Crystal, Space group, Functional, Result
CoGe2, "Cmce, No. 64", r2SCAN, mean linear thermal expansivity at 1000 K 13.9 ppm/K
ZrGe2, "Cmcm, No. 63", r2SCAN, mean linear thermal expansivity at 1000 K 10.8 ppm/K; mean linear thermal expansivity at 1300 K 10.8 ppm/K